First-principles data

Sc3Au4Si2 (C2/m, #12) by r²SCAN => Sc 3d orbital occupancy per atom 1.9, Sc 3d-band center vs. E_F (occupied states) -2.54 eV, Au 5d orbital occupancy per atom 9.6, Au 5d-band center vs. E_F (occupied states) -5.52 eV, Si 3p orbital occupancy per atom 3.4, Si 3p-band center vs. E_F (occupied states) -3.70 eV
HfIrZnAl (F-43m, #216) by r²SCAN => Hf 5d orbital occupancy per atom 3.5, occupied Hf 5d band centre relative to the VBM -2.91 eV, Ir 5d orbital occupancy per atom 8.1, occupied Ir 5d band centre relative to the VBM -3.22 eV, Zn 3d orbital occupancy per atom 9.9, occupied Zn 3d band centre relative to the VBM -8.01 eV
Mg4RhGa (I4/mcm, #140) by r²SCAN => Rh 4d orbital occupancy per atom 8.9, Rh 4d-band center vs. E_F (occupied states) -2.47 eV, Ga 4s orbital occupancy per atom 1.5, Ga 4s-band center vs. E_F (occupied states) -6.82 eV, Ga 4p orbital occupancy per atom 3.5, Ga 4p-band center vs. E_F (occupied states) -2.58 eV
Ti3NiO (Cmcm, #63) by r²SCAN => Ti 3d orbital occupancy per atom 2.9, Ti 3d-band center vs. E_F (occupied states) -2.01 eV, Ni 3d orbital occupancy per atom 8.8, Ni 3d-band center vs. E_F (occupied states) -2.74 eV, O 2p orbital occupancy per atom 4.9, O 2p-band center vs. E_F (occupied states) -7.70 eV
Na3TlF7 (Cm, #8) by r²SCAN => Tl 6s orbital occupancy per atom 0.6, Tl 6s-band center vs. E_F (occupied states) -5.01 eV, Tl 6p orbital occupancy per atom 0.5, Tl 6p-band center vs. E_F (occupied states) -2.85 eV, F 2p orbital occupancy per atom 5.6, F 2p-band center vs. E_F (occupied states) -1.86 eV
Bi2MnF12 (P1) by r2SCAN+U => F 2p orbital occupancy per atom 5.5, occupied F 2p band centre relative to the VBM -2.14 eV
In3Se2 (Fdd2) by r2SCAN+rVV10 => In 5s orbital occupancy per atom 1.4, In 5s-band center vs. E_F (occupied states) -4.51 eV, In 5p orbital occupancy per atom 1.5, Se 4p orbital occupancy per atom 4.5, Se 4p-band center vs. E_F (occupied states) -3.17 eV
LaPd2ZnAl (P4/nmm, #129) by r²SCAN => Zn 3d orbital occupancy per atom 10, Zn 3d-band center vs. E_F (occupied states) -7.41 eV, Al 3p orbital occupancy per atom 2.1, Al 3p-band center vs. E_F (occupied states) -2.66 eV
Pd5GaSi (P4/mmm) by r²SCAN => Pd 4d orbital occupancy per atom 9.3, Pd 4d-band center vs. E_F (occupied states) -2.88 eV, Ga 4s orbital occupancy per atom 1.2, Ga 4s-band center vs. E_F (occupied states) -6.50 eV, Ga 4p orbital occupancy per atom 2.0, Ga 4p-band center vs. E_F (occupied states) -3.64 eV
LaAuSn (F-43m, #216) by r²SCAN => La 5d orbital occupancy per atom 2.2, occupied La 5d band centre relative to the VBM -2.45 eV, La 4f orbital occupancy per atom 0.2, occupied La 4f band centre relative to the VBM -2.42 eV, Au 5d orbital occupancy per atom 9.5, occupied Au 5d band centre relative to the VBM -4.95 eV
Zr4ZnGa (I422, #97) by r²SCAN => Ga 4p orbital occupancy per atom 2.8, Ga 4p-band center vs. E_F (occupied states) -2.33 eV
NiV3(PO4)6 (P1, #1) by r2SCAN+U => O 2p orbital occupancy per atom 4.9, occupied O 2p band centre relative to the VBM -3.36 eV
Mg2InSn3 (Cmmm, #65) by r²SCAN => Sn 5p orbital occupancy per atom 2.9, Sn 5p-band center vs. E_F (occupied states) -3.03 eV
LaInSn6 (P4/mmm, #123) by r²SCAN => In 5p orbital occupancy per atom 1.6, In 5p-band center vs. E_F (occupied states) -4.96 eV, Sn 5s orbital occupancy per atom 1.6, Sn 5s-band center vs. E_F (occupied states) -6.70 eV, Sn 5p orbital occupancy per atom 2.4, Sn 5p-band center vs. E_F (occupied states) -2.93 eV
Tl2Ag2PdO6 (C2/m) by r²SCAN => Tl 6s orbital occupancy per atom 0.9, occupied Tl 6s band centre relative to the VBM -5.57 eV, Tl 6p orbital occupancy per atom 0.7, occupied Tl 6p band centre relative to the VBM -3.73 eV, Ag 4d orbital occupancy per atom 9.7, occupied Ag 4d band centre relative to the VBM -2.47 eV
Sc4GeTe2Se (P2/m, #10) by r²SCAN => Sc 3d orbital occupancy per atom 1.9, Sc 3d-band center vs. E_F (occupied states) -2.78 eV, Ge 4s orbital occupancy per atom 1.4, Ge 4s-band center vs. E_F (occupied states) -8.87 eV, Ge 4p orbital occupancy per atom 3.5, Ge 4p-band center vs. E_F (occupied states) -2.33 eV
Cs3TiOF5 (I4mm, #107) by r²SCAN => Cs 5p orbital occupancy per atom 5.9, occupied Cs 5p band centre relative to the VBM -6.02 eV, Ti 3d orbital occupancy per atom 1.9, occupied Ti 3d band centre relative to the VBM -2.33 eV, O 2p orbital occupancy per atom 4.9, occupied O 2p band centre relative to the VBM -0.25 eV
Sb3Te (Pmm2, #25) by r2SCAN+rVV10 => Sb 5s orbital occupancy per atom 1.8, Sb 5s-band center vs. E_F (occupied states) -9.30 eV, Sb 5p orbital occupancy per atom 3.1, Sb 5p-band center vs. E_F (occupied states) -3.37 eV, Te 5s orbital occupancy per atom 1.9, Te 5s-band center vs. E_F (occupied states) -11.89 eV
Rb2K3OsO6 (C2/m) by r²SCAN => Rb 4p orbital occupancy per atom 5.9, occupied Rb 4p band centre relative to the VBM -11.26 eV, K 3p orbital occupancy per atom 5.9, occupied K 3p band centre relative to the VBM -14.32 eV, Os 5d orbital occupancy per atom 4.9, occupied Os 5d band centre relative to the VBM -6.11 eV
In2ZrS3 (P21/m, #11) by r2SCAN+rVV10 => In 5s orbital occupancy per atom 1.6, occupied In 5s band centre relative to the VBM -3.81 eV, In 5p orbital occupancy per atom 1.2, Zr 4d orbital occupancy per atom 2.6, S 3p orbital occupancy per atom 4.6, occupied S 3p band centre relative to the VBM -3.64 eV
C7H6CuIN4 (P-1, #2) by r2SCAN+rVV10 => Cu 3d orbital occupancy per atom 9.7, occupied Cu 3d band centre relative to the VBM -1.11 eV, C 2p orbital occupancy per atom 2.4, occupied C 2p band centre relative to the VBM -6.57 eV, N 2p orbital occupancy per atom 3.0, occupied N 2p band centre relative to the VBM -6.02 eV
Fe15Ge (Cmmm) by r²SCAN => Fe 3d orbital occupancy per atom 6.8, Fe 3d-band center vs. E_F (occupied states) -2.36 eV, Ge 4s orbital occupancy per atom 1.5, Ge 4s-band center vs. E_F (occupied states) -9.92 eV, Ge 4p orbital occupancy per atom 3.4, Ge 4p-band center vs. E_F (occupied states) -4.56 eV
C18H15N3O4 (P-1, #2) by r2SCAN+rVV10 => N 2p orbital occupancy per atom 3.1, occupied N 2p band centre relative to the VBM -4.78 eV
Ba2MgZn4Ga3 (P-4m2, #115) by r²SCAN => Ga 4p orbital occupancy per atom 3.3, Ga 4p-band center vs. E_F (occupied states) -1.96 eV
BaPdIn4 (Cmcm, #63) by r²SCAN => Ba 5p orbital occupancy per atom 5.9, Ba 5p-band center vs. E_F (occupied states) -13.54 eV, Pd 4d orbital occupancy per atom 9.3, Pd 4d-band center vs. E_F (occupied states) -3.21 eV, In 5s orbital occupancy per atom 1.3, In 5s-band center vs. E_F (occupied states) -5.16 eV
C30H44P2PtS2 (P-1, #2) by r2SCAN+rVV10 => Pt 5d orbital occupancy per atom 8.7, occupied Pt 5d band centre relative to the VBM -2.81 eV, C 2p orbital occupancy per atom 3.3, occupied C 2p band centre relative to the VBM -5.58 eV, P 3p orbital occupancy per atom 2.9, H 1s orbital occupancy per atom 0.7
CoMn5O12 (C2/m, #12) by r2SCAN+U+rVV10 => Co 3d orbital occupancy per atom 6.9, occupied Co 3d band centre relative to the VBM -3.62 eV, Mn 3d orbital occupancy per atom 4.8, occupied Mn 3d band centre relative to the VBM -3.84 eV, O 2p orbital occupancy per atom 4.8, occupied O 2p band centre relative to the VBM -2.89 eV
KBaCuBr4 (P21/m, #11) by r2SCAN+rVV10 => Br 4p orbital occupancy per atom 5.7, occupied Br 4p band centre relative to the VBM -3.18 eV
InVO2 (C2/m, #12) by r2SCAN+U => O 2p orbital occupancy per atom 5.0, O 2p-band center vs. E_F (occupied states) -4.63 eV
CsRb3K4I8 (R-3m, #166) by r2SCAN+rVV10 => I 5p orbital occupancy per atom 5.7, occupied I 5p band centre relative to the VBM -0.51 eV
K2Se3 (Cmc21) by r2SCAN+rVV10 => K 3p orbital occupancy per atom 6.0, occupied K 3p band centre relative to the VBM -13.57 eV, Se 4p orbital occupancy per atom 4.6, occupied Se 4p band centre relative to the VBM -2.27 eV
Ca2Si (Fm-3m) by r²SCAN => Si 3p orbital occupancy per atom 4.5, occupied Si 3p band centre relative to the VBM -0.54 eV